Computed values

According to r2SCAN meta-GGA, orthorhombic La3BO3N2 in Pnma has a stiffness matrix element C44 of 53.6 GPa, a stiffness matrix element C55 of 75.4 GPa and a stiffness matrix element C66 of 44.2 GPa. At the r2SCAN meta-GGA level, tetragonal Sc3RhAl2 in P4/mmm shows a stiffness matrix element C11 of 123 GPa, a stiffness matrix element C12 of 96.4 GPa, a stiffness matrix element C13 of 80.1 GPa, a stiffness matrix element C33 of 121 GPa, a stiffness matrix element C44 of 70.7 GPa and a stiffness matrix element C66 of 84.5 GPa. According to r2SCAN meta-GGA, monoclinic Zn3Al24O40 in Cm has a stiffness matrix element C11 of 386 GPa, a stiffness matrix element C12 of 131 GPa, a stiffness matrix element C13 of 102 GPa, a stiffness matrix element C22 of 400 GPa, a stiffness matrix element C23 of 101 GPa and a stiffness matrix element C33 of 369 GPa. According to r2SCAN meta-GGA, orthorhombic Ca3La3Pt4 in Amm2 has a stiffness matrix element C44 of 15.5 GPa, a stiffness matrix element C55 of 21.6 GPa and a stiffness matrix element C66 of 22.0 GPa. At the r2SCAN meta-GGA level, tetragonal BaCu8P4 in I4/m shows a stiffness matrix element C11 of 174 GPa, a stiffness matrix element C12 of 87.3 GPa, a stiffness matrix element C13 of 60.3 GPa, a stiffness matrix element C33 of 161 GPa, a stiffness matrix element C44 of 39.0 GPa and a stiffness matrix element C66 of 32.7 GPa. At the r2SCAN+rVV10 level, olivine-type Ca2SnS4 shows a stiffness matrix element C44 of 19.8 GPa, a stiffness matrix element C55 of 20.8 GPa and a stiffness matrix element C66 of 16.4 GPa. At the r2SCAN meta-GGA level, Ca2CuTeO6 in P21/c (remark: elastically unstable) shows a stiffness matrix element C44 of 91.6 GPa, a stiffness matrix element C55 of 74.7 GPa, a stiffness matrix element C66 of -61.2 GPa, a stiffness matrix element C15 of -11.0 GPa, a stiffness matrix element C25 of 4.9 GPa and a stiffness matrix element C35 of -15.3 GPa. At the r2SCAN+rVV10 level, C12H12BiCl3N2 in P-1 shows a stiffness matrix element C24 of -1.8 GPa, a stiffness matrix element C25 of -1.2 GPa, a stiffness matrix element C26 of 20.8 GPa, a stiffness matrix element C34 of -0.5 GPa, a stiffness matrix element C35 of 1.1 GPa and a stiffness matrix element C36 of -3.7 GPa. According to r2SCAN+rVV10, triclinic C13H12Br2N4OPb in P-1 has a stiffness matrix element C44 of 22.8 GPa, a stiffness matrix element C55 of 9.6 GPa, a stiffness matrix element C66 of 7.6 GPa, a stiffness matrix element C14 of -5.2 GPa, a stiffness matrix element C15 of 4.4 GPa and a stiffness matrix element C16 of -5.4 GPa. According to r2SCAN meta-GGA, tetragonal FePd5P in P4/mmm has a stiffness matrix element C11 of 257 GPa, a stiffness matrix element C12 of 173 GPa, a stiffness matrix element C13 of 130 GPa, a stiffness matrix element C33 of 277 GPa, a stiffness matrix element C44 of 66.8 GPa and a stiffness matrix element C66 of 112 GPa. At the r2SCAN meta-GGA level, hexagonal ErMn6Sn6 in P6/mmm shows a stiffness matrix element C11 of 122 GPa, a stiffness matrix element C12 of 22.6 GPa, a stiffness matrix element C13 of 33.7 GPa, a stiffness matrix element C33 of 173 GPa and a stiffness matrix element C44 of 46.4 GPa. According to r2SCAN+U, triclinic Sr2ScWO6 in P-1 has a stiffness matrix element C44 of 76.2 GPa, a stiffness matrix element C55 of 58.7 GPa, a stiffness matrix element C66 of 94.8 GPa, a stiffness matrix element C14 of 12.9 GPa, a stiffness matrix element C15 of 15.8 GPa and a stiffness matrix element C16 of 25.5 GPa. At the r2SCAN meta-GGA level, monoclinic Cu2Au2Zn in C2/m shows a stiffness matrix element C11 of 179 GPa, a stiffness matrix element C12 of 141 GPa, a stiffness matrix element C13 of 122 GPa, a stiffness matrix element C22 of 175 GPa, a stiffness matrix element C23 of 136 GPa and a stiffness matrix element C33 of 185 GPa. According to r2SCAN meta-GGA, Mg3Pd2Cu in Cmmm has a stiffness matrix element C11 of 164 GPa, a stiffness matrix element C12 of 32.2 GPa, a stiffness matrix element C13 of 83.7 GPa, a stiffness matrix element C22 of 162 GPa, a stiffness matrix element C23 of 83.7 GPa and a stiffness matrix element C33 of 114 GPa. According to r2SCAN+rVV10, Cu5(NH3)4(CN)6 in P21/c has a stiffness matrix element C46 of 4.9 GPa. According to r2SCAN+rVV10 and r2SCAN, Ag2HgSiTeS3 in Cm has a stiffness matrix element C11 of 94.1 GPa, a stiffness matrix element C12 of 30.5 GPa, a stiffness matrix element C13 of 46.5 GPa, a stiffness matrix element C22 of 68.3 GPa, a stiffness matrix element C23 of 40.4 GPa and a stiffness matrix element C33 of 63.6 GPa. According to r2SCAN meta-GGA, AlN in R3m has a stiffness matrix element C11 of 406 GPa, a stiffness matrix element C12 of 144 GPa, a stiffness matrix element C13 of 88.0 GPa, a stiffness matrix element C33 of 443 GPa, a stiffness matrix element C44 of 117 GPa and a stiffness matrix element C14 of 11.9 GPa. According to r2SCAN+U, monoclinic CaMg4V3O12 in Cc has a stiffness matrix element C11 of 222 GPa, a stiffness matrix element C12 of 81.5 GPa, a stiffness matrix element C13 of 80.1 GPa, a stiffness matrix element C22 of 223 GPa, a stiffness matrix element C23 of 80.1 GPa and a stiffness matrix element C33 of 178 GPa. According to r2SCAN+rVV10, rhombohedral Sb16S3 in R-3m has a stiffness matrix element C11 of 98.5 GPa, a stiffness matrix element C12 of 34.2 GPa, a stiffness matrix element C13 of 26.4 GPa, a stiffness matrix element C33 of 37.0 GPa, a stiffness matrix element C44 of 35.6 GPa and a stiffness matrix element C14 of 17.3 GPa. At the r2SCAN meta-GGA level, orthorhombic MnFeGe in Pnma shows a stiffness matrix element C11 of 207 GPa, a stiffness matrix element C12 of 123 GPa, a stiffness matrix element C13 of 83.5 GPa, a stiffness matrix element C22 of 167 GPa, a stiffness matrix element C23 of 115 GPa and a stiffness matrix element C33 of 234 GPa. According to r2SCAN+rVV10, Re2SeS3 in P-1 has a stiffness matrix element C45 of -0.5 GPa, a stiffness matrix element C46 of 0.0 GPa and a stiffness matrix element C56 of 0.6 GPa. At the r2SCAN meta-GGA level, CaH2P4O12 in P21/c shows a stiffness matrix element C44 of 23.4 GPa, a stiffness matrix element C55 of 30.8 GPa, a stiffness matrix element C66 of 26.1 GPa, a stiffness matrix element C15 of 0.7 GPa, a stiffness matrix element C25 of 0.2 GPa and a stiffness matrix element C35 of 11.8 GPa. At the r2SCAN+U level, monoclinic TaWO5 in C2/c shows a stiffness matrix element C44 of 65.9 GPa, a stiffness matrix element C55 of 174 GPa, a stiffness matrix element C66 of 68.5 GPa, a stiffness matrix element C15 of 198 GPa, a stiffness matrix element C25 of -68.5 GPa and a stiffness matrix element C35 of 4.2 GPa. At the r2SCAN meta-GGA level, tetragonal LaMg6Cu2 in P4/mmm shows a stiffness matrix element C11 of 55.7 GPa, a stiffness matrix element C12 of 46.4 GPa, a stiffness matrix element C13 of 44.4 GPa, a stiffness matrix element C33 of 58.5 GPa, a stiffness matrix element C44 of 37.4 GPa and a stiffness matrix element C66 of 37.0 GPa. According to r2SCAN meta-GGA, monoclinic MgCu5 in C2/m has a stiffness matrix element C44 of 81.4 GPa, a stiffness matrix element C55 of 44.3 GPa, a stiffness matrix element C66 of 75.9 GPa, a stiffness matrix element C15 of 29.5 GPa, a stiffness matrix element C25 of 2.2 GPa and a stiffness matrix element C35 of -27.2 GPa. At the r2SCAN+rVV10 level, CsCu3TiSe4 in P21/m shows a stiffness matrix element C46 of -0.1 GPa. At the r2SCAN meta-GGA level, Sr2AsN2 in C2/m shows a stiffness matrix element C46 of -4.3 GPa. At the r2SCAN and HSE06 level, orthorhombic Gd3OsO7 in Amm2 shows a stiffness matrix element C44 of 85.5 GPa, a stiffness matrix element C55 of 68.4 GPa and a stiffness matrix element C66 of 97.3 GPa. At the r2SCAN meta-GGA level, monoclinic CaAg2AlF8 in P2/m shows a stiffness matrix element C11 of 30.5 GPa, a stiffness matrix element C12 of 22.9 GPa, a stiffness matrix element C13 of 28.0 GPa, a stiffness matrix element C22 of 142 GPa, a stiffness matrix element C23 of 26.6 GPa and a stiffness matrix element C33 of 50.1 GPa. According to r2SCAN meta-GGA, triclinic BaAgCr2O8 in P-1 has a stiffness matrix element C24 of 1.1 GPa, a stiffness matrix element C25 of 0.7 GPa, a stiffness matrix element C26 of 9.7 GPa, a stiffness matrix element C34 of -16.8 GPa, a stiffness matrix element C35 of 6.7 GPa and a stiffness matrix element C36 of 3.8 GPa. At the r2SCAN meta-GGA level, hexagonal NbMn6Ge6 in P6/mmm shows a stiffness matrix element C11 of 312 GPa, a stiffness matrix element C12 of 78.7 GPa, a stiffness matrix element C13 of 65.6 GPa, a stiffness matrix element C33 of 301 GPa and a stiffness matrix element C44 of 88.6 GPa. According to r2SCAN meta-GGA, hexagonal HfRh6As4 in P-6m2 has a stiffness matrix element C11 of 274 GPa, a stiffness matrix element C12 of 144 GPa, a stiffness matrix element C13 of 168 GPa, a stiffness matrix element C33 of 272 GPa and a stiffness matrix element C44 of 42.2 GPa.